Compound & Space group & Method & Result \\
\hline
trigonal Ba1 O6 Te1 Zr1 & P$\bar{3}$1c, No. 163 & r2SCAN+rVV10 & unit cell volume 287.6 Å³; number of formula units Z 2 \\
monoclinic indium(II) telluride & C2/m, No. 12 & PBE+D3(BJ) & cell volume 244.1 Å³; number of atoms in the cell 8 \\